- CuO (P42/mmc): PET-OMAD-S (machine-learned potential) unit cell volume 42.69 Å³, number of formula units Z 2
- Sn₃Mo₂Se₁₀ (C2/m, No. 12): rev-vdW-DF2 unit cell volume 720.1 Å³, number of atoms in the cell 30, volume per atom 24.00 Å³
- ZrV3 (P4/nmm): MS1 volume of the unit cell (Z = 2) 126.8 Å³
- KSbS₂ (P3̄m1, No. 164): HSE06 volume of the conventional unit cell (4 atoms) 104.7 Å³, volume per atom 26.17 Å³
- LaRhAuGa2 (P4/nmm): rVV10 cell volume (Z = 2) 208.5 Å³
- gamma-Fe₂SiO₄: r²SCAN+U unit cell volume (56 atoms) 562.2 Å³
- Al₄RhRu₃ (Cmmm, No. 65): BEEF-vdW unit-cell volume (Z = 2) 217.8 Å³
- Cs3BaSbTe (P3m1): r²SCAN+rVV10 unit cell volume 267.6 Å³, number of formula units Z 1